Computed values

r2SCAN predicts that the Ga(Zn)[0] defect in trigonal Ga2ZnGeO6 [P-3m1] (40-atom cell, μi = μi(pure element)) has a formation enthalpy of -0.93 eV.
PBEsol gives neutral vanadium on the molybdenum site (site 2 of 3) in trigonal Mo5V3N8 [P-3m1] (32-atom cell, μi = μi(pure element)) a formation enthalpy of -1.27 eV.
r2SCAN gives the v(Ge)[0] defect in orthorhombic platinum monogermanide (Ge-rich conditions) a formation enthalpy of 0.94 eV.
MACE-MPA-0 (machine-learned potential) gives the v(O)[0] defect (site 3 of 8) in monoclinic Sn4Ca3SrO12 [Pm] (40-atom cell, μi = μi(pure element)) a formation enthalpy of 4.40 eV.
r2SCAN gives the v(Zn)[0] defect in hexagonal WZnN2 [P6_3/mmc] (Zn-rich conditions) a formation enthalpy of -1.07 eV.
r2SCAN predicts that a neutral Co vacancy in CoB [Pnma] (Co-rich) has a formation enthalpy of 1.48 eV.
r²SCAN+rVV10 predicts that neutral vanadium on the aluminum site (next to 7 Fe and 7 V) in rhombohedral Al2Fe3V3 [R3m] (32-atom cell, μi = μi(pure element)) (remark: doubtful: it includes the strain energy of another functional's geometry) has a formation enthalpy of 1.01 eV.
r²SCAN+rVV10 predicts that the v(Ag)[0] defect in orthorhombic AgCuBa2As2 [Pmma] (Ag-rich conditions) has a formation enthalpy of 0.39 eV.